At the r2SCAN+rVV10 level, MgCaSb2 (Pnma, No. 62) shows a total magnetic moment of 0.00 μB per formula unit.